{"compound": "SrMn2Pt3", "space_group": "P6/mmm", "method": "r2SCAN", "d(log moment)/d(log volume)": 0.37, "bulk modulus −V(∂P/∂V) [GPa]": 119}
{"compound": "BaLa₂O₂", "space_group": "I4/mmm, No. 139", "method": "r2SCAN+rVV10", "d(log moment)/d(log volume)": -0.31, "bulk modulus −V(∂P/∂V) [GPa]": 28.4}
{"compound": "Mn₃Ir", "space_group": "Pmmn, No. 59", "method": "r2SCAN", "d(log moment)/d(log volume)": 0.65, "bulk modulus −V(∂P/∂V) [GPa]": 133}
{"compound": "Sr6AsP2", "space_group": "Pnnm", "method": "r2SCAN+rVV10", "d(log moment)/d(log volume)": -0.03, "bulk modulus −V(∂P/∂V) [GPa]": 26.6}
{"compound": "MgFeIrO₆", "space_group": "P-31c, No. 163", "method": "r2SCAN+U", "d(log moment)/d(log volume)": 0.39, "bulk modulus −V(∂P/∂V) [GPa]": 167}
{"compound": "Rh2CoSn", "space_group": "I4/mmm", "method": "r2SCAN", "d(log moment)/d(log volume)": 0.82, "bulk modulus −V(∂P/∂V) [GPa]": 195}
{"compound": "V₆PtGa₅", "space_group": "Immm, No. 71", "method": "r2SCAN", "d(log moment)/d(log volume)": 2.04, "bulk modulus −V(∂P/∂V) [GPa]": 135}
{"compound": "CaNiTi(PO4)3", "space_group": "R3c", "method": "r2SCAN+U", "d(log moment)/d(log volume)": 2.16, "bulk modulus −V(∂P/∂V) [GPa]": 121}
{"compound": "ScCo6Si4", "space_group": "P-6m2", "method": "r2SCAN", "d(log moment)/d(log volume)": 7.68, "bulk modulus −V(∂P/∂V) [GPa]": 196}
{"compound": "CoIr5", "space_group": "Cmmm", "method": "r2SCAN", "d(log moment)/d(log volume)": 1.35, "bulk modulus −V(∂P/∂V) [GPa]": 336}
{"compound": "Sc₈InAl₂", "space_group": "Immm, No. 71", "method": "r2SCAN", "d(log moment)/d(log volume)": 0.34, "bulk modulus −V(∂P/∂V) [GPa]": 65.1}
{"compound": "VFe2AlB4", "space_group": "Pmmm", "method": "r2SCAN", "d(log moment)/d(log volume)": 1.45, "bulk modulus −V(∂P/∂V) [GPa]": 239}
{"compound": "CuFeAlO₄", "space_group": "P4₁22, No. 91", "method": "r2SCAN+U", "d(log moment)/d(log volume)": 0.09, "bulk modulus −V(∂P/∂V) [GPa]": 178}
{"compound": "VCo₂Pt", "space_group": "P4/mmm, No. 123", "method": "r2SCAN", "d(log moment)/d(log volume)": 2.41, "bulk modulus −V(∂P/∂V) [GPa]": 193}
{"compound": "Y₂Ni₃PtGe₄", "space_group": "P-4m2, No. 115", "method": "r2SCAN", "d(log moment)/d(log volume)": 1.82, "bulk modulus −V(∂P/∂V) [GPa]": 137}
{"compound": "HfCrAs₂", "space_group": "P-3m1, No. 164", "method": "r2SCAN", "d(log moment)/d(log volume)": 0.82, "bulk modulus −V(∂P/∂V) [GPa]": 105}